DFT results

r²SCAN gives SrNiRuAs2 (I-4m2) an energy above the hull (EAH) of 47 meV atom⁻¹, a cohesive energy E<sub>c</sub> of 4.40 eV atom⁻¹, a DOS(E<sub>F</sub>) of 0.64 per eV per atom, a Sommerfeld parameter γ from the bare DOS at E<sub>F</sub> of 7.50 mJ/(mol K²) and a D<sub>calc</sub> of 6.85 g cm⁻³. r²SCAN gives glassy Mo<sub>0.77</sub>Cu<sub>0.23</sub> (remark: a learned potential made the glass; some cells are partly ordered) a Fermi-level density of states of 0.73 per eV per atom and a bare Sommerfeld coefficient of 2.0 ×10⁻⁴ k_B/K per atom. r²SCAN predicts that Ni2AuAl (P4/mmm) has an energy above the hull (EAH) of 71 meV atom⁻¹, a cohesive energy E<sub>c</sub> of 4.39 eV atom⁻¹, a DOS(E<sub>F</sub>) of 0.50 per eV per atom, a Sommerfeld parameter γ from the bare DOS at E<sub>F</sub> of 4.76 mJ/(mol K²), a D<sub>calc</sub> of 11.08 g cm⁻³ and an E<sub>form</sub> (SOC) of -0.324 eV atom⁻¹. r²SCAN+U predicts that double perovskite La<sub>2</sub>NiTiO<sub>6</sub> has a vibrational entropy at 50 K of 15 J/(mol K), a vibrational entropy at 100 K of 54 J/(mol K), a vibrational entropy at 200 K of 141 J/(mol K), a vibrational entropy at 298 K of 214 J/(mol K), a vibrational entropy at 600 K of 369 J/(mol K) and a vibrational entropy at 1000 K of 492 J/(mol K). r²SCAN+rVV10 gives C<sub>10</sub>H<sub>8</sub>O<sub>6</sub>Zn (C2/c) a C<sub>V</sub> at 50 K of 52 J/(mol K), a C<sub>V</sub> at 100 K of 112 J/(mol K), a C<sub>V</sub> at 200 K of 195 J/(mol K), a C<sub>V</sub> at 298 K of 260 J/(mol K), a C<sub>V</sub> at 600 K of 408 J/(mol K) and a C<sub>V</sub> at 1000 K of 503 J/(mol K). r²SCAN gives CaMgAg<sub>4</sub> (F-43m) an energy above the hull (EAH) of 31 meV atom⁻¹, a cohesive energy E<sub>c</sub> of 2.74 eV atom⁻¹, a DOS(E<sub>F</sub>) of 0.47 per eV per atom, a Sommerfeld parameter γ from the bare DOS at E<sub>F</sub> of 6.66 mJ/(mol K²) and a D<sub>calc</sub> of 6.68 g cm⁻³. r²SCAN predicts that Fe<sub>2</sub>Pd<sub>9</sub>Au (P4/mmm) has an energy above the hull (EAH) of 5 meV atom⁻¹, a cohesive energy E<sub>c</sub> of 4.27 eV atom⁻¹, a DOS(E<sub>F</sub>) of 0.66 per eV per atom, a Sommerfeld parameter γ from the bare DOS at E<sub>F</sub> of 18.7 mJ/(mol K²), a D<sub>calc</sub> of 11.86 g cm⁻³ and an E<sub>form</sub> (SOC) of -0.137 eV atom⁻¹. r²SCAN predicts that VCoB (Pmma) has an energy above the hull (EAH) of 57 meV atom⁻¹, a cohesive energy E<sub>c</sub> of 5.75 eV atom⁻¹, a DOS(E<sub>F</sub>) of 0.41 per eV per atom, a Sommerfeld parameter γ from the bare DOS at E<sub>F</sub> of 2.88 mJ/(mol K²) and a D<sub>calc</sub> of 7.07 g cm⁻³. r²SCAN gives Sc<sub>4</sub>GePSe<sub>2</sub> (P2/m) an energy above the hull (EAH) of 0.0 meV atom⁻¹, a cohesive energy E<sub>c</sub> of 5.20 eV atom⁻¹, a DOS(E<sub>F</sub>) of 0.25 per eV per atom, a Sommerfeld parameter γ from the bare DOS at E<sub>F</sub> of 4.80 mJ/(mol K²) and a D<sub>calc</sub> of 4.53 g cm⁻³. r²SCAN gives BaY2Mg9 (R-3m) an energy above the hull (EAH) of 11 meV atom⁻¹, a cohesive energy E<sub>c</sub> of 2.22 eV atom⁻¹, a DOS(E<sub>F</sub>) of 0.77 per eV per atom, a Sommerfeld parameter γ from the bare DOS at E<sub>F</sub> of 21.6 mJ/(mol K²) and a D<sub>calc</sub> of 2.69 g cm⁻³. PBEsol+DMFT predicts that Nb<sub>4</sub>NiPdS<sub>8</sub> (P-1) has a Sommerfeld constant of 29.83 mJ/(mol K²). r²SCAN gives Ni<sub>3</sub>In<sub>7</sub> in which tin replaces 7 of 14 indium atoms a relative volume of formation of -10.2 %, a formation enthalpy of -0.140 eV/atom and a reaction energy for formation from competing phases of 0.037 eV/atom. PBEsol+DMFT gives a (110) slab of Fe<sub>3</sub>Al<sub>2</sub>B<sub>2</sub> (Cmmm) (8.5 Å film) a Sommerfeld constant of 53.382 mJ/(mol K²). PBEsol+DMFT gives Ti4AuSiC2 (P-6m2) a Sommerfeld constant of 13.904 mJ/(mol K²). PBEsol+DMFT predicts that TiN (P63/mmc) (started as wurtzite) has a Sommerfeld constant of 2.844 mJ/(mol K²). Measurements on TiN (B1, Fm-3m) find a Sommerfeld coefficient of 3.3 mJ/(mol K²) (low-temperature specific heat). r²SCAN gives CaLa<sub>2</sub>Ga (Cmcm) an energy above the hull (EAH) of 100 meV atom⁻¹, a cohesive energy E<sub>c</sub> of 3.48 eV atom⁻¹, a DOS(E<sub>F</sub>) of 0.88 per eV per atom, a Sommerfeld parameter γ from the bare DOS at E<sub>F</sub> of 8.24 mJ/(mol K²) and a D<sub>calc</sub> of 4.73 g cm⁻³. r²SCAN gives Ir4Sn3Si (Pm) an energy above the hull (EAH) of 92 meV atom⁻¹, a cohesive energy E<sub>c</sub> of 5.67 eV atom⁻¹, a DOS(E<sub>F</sub>) of 0.37 per eV per atom, a Sommerfeld parameter γ from the bare DOS at E<sub>F</sub> of 6.96 mJ/(mol K²), a D<sub>calc</sub> of 13.22 g cm⁻³ and an E<sub>form</sub> (SOC) of -0.275 eV atom⁻¹. r²SCAN, harmonic gives LaHf2NbC2N2 (R-3m) a r2SCAN ratio of the top to the bottom of the first phonon gap (1 if gapless) of 1.58, an E<sub>ZPE</sub> (r2SCAN) of 61.9 meV atom⁻¹ and a S<sub>vib</sub>(298 K, r2SCAN) of 168.8 J/(mol K). r²SCAN+rVV10 predicts that C<sub>4</sub>H<sub>14</sub>F<sub>2</sub>N<sub>2</sub>O<sub>10</sub>P<sub>2</sub>U<sub>2</sub> (P-1) has a C<sub>V</sub> at 50 K of 90 J/(mol K), a C<sub>V</sub> at 100 K of 198 J/(mol K), a C<sub>V</sub> at 200 K of 324 J/(mol K), a C<sub>V</sub> at 298 K of 414 J/(mol K), a C<sub>V</sub> at 600 K of 605 J/(mol K) and a C<sub>V</sub> at 1000 K of 727 J/(mol K). r²SCAN gives BaPd<sub>2</sub>F<sub>11</sub> (I4/mcm) an energy above the hull (EAH) of 40 meV atom⁻¹, a cohesive energy E<sub>c</sub> of 3.37 eV atom⁻¹, a DOS(E<sub>F</sub>) of 0.74 per eV per atom, a Sommerfeld parameter γ from the bare DOS at E<sub>F</sub> of 24.5 mJ/(mol K²) and a D<sub>calc</sub> of 4.00 g cm⁻³. PBEsol+DMFT gives CrSi2 (Fddd) a Sommerfeld constant of 0.282 mJ/(mol K²). PBEsol+DMFT gives Y<sub>2</sub>FeAl<sub>4</sub>Ge<sub>2</sub> (I4/mmm) a Sommerfeld constant of 10.593 mJ/(mol K²). r²SCAN predicts that MgCu<sub>4</sub>Ag (F-43m) has an energy above the hull (EAH) of 14 meV atom⁻¹, a cohesive energy E<sub>c</sub> of 3.42 eV atom⁻¹, a DOS(E<sub>F</sub>) of 0.32 per eV per atom, a Sommerfeld parameter γ from the bare DOS at E<sub>F</sub> of 4.50 mJ/(mol K²) and a D<sub>calc</sub> of 7.81 g cm⁻³. r²SCAN gives Mo (Im-3m) a specific heat capacity at room temperature of 0.248 J/g·K and an electronic specific heat C<sub>el</sub> of 0.5 J/(mol K).